Computed values

B2 MnNi; GW (G0W0@PBEsol); calculated band gap: 0.00 eV [lab value: MnNi (L1_0, P4/mmm): band gap = 0 eV (a metal, no gap)]